DFT results

According to RPBE, TiTaAl₆(112) surface (space group P4/mmm, No. 123) (slab: large) has a RPBE ΔE_ads(*H) of -0.46 eV.